DFT results

Formula; Space group; Functional; Remark; Formation energy from the elements [eV atom⁻¹]
Ge1 Pd1 Zr1; Pnma, orthorhombic; DFT-r2SCAN; -; -0.95
YCoNiP2; I-4m2; DFT-r2SCAN; -; -1.03
Ge3 Si5 Ti4; Cm, monoclinic; PET-OMat-S (machine-learned potential); -; -0.48
Ti3Ni7; C2/m; OFR2; -; -0.44
AlTi2V2N3; P63/mmc; DFT-r2SCAN; -; -1.43
Cd3 Mg2 S6 Zn1; C222, orthorhombic; PET-OMAD-S (machine-learned potential); -; -0.92
As4 Be1 Cd1 Ge2; I-4, tetragonal; DFT-r2SCAN; -; -0.16
Mg3 N4 Np1; I4/mmm, tetragonal; DFT-r2SCAN; -; -1.25
Al5 Co4 Pt1; P4/mmm, tetragonal; PET-OMat-S (machine-learned potential); -; -0.67
Ca1 S1 Se1 Zn1; R3m, rhombohedral; DFT-r2SCAN; doubtful: it includes the strain energy of another functional's geometry; -1.42
O3 Sr4; Pm-3m, cubic; DFT-r2SCAN; -; -2.43
Bi1 La1 O1 Se2; P4/nmm, tetragonal; vdW-DF-cx; -; -1.78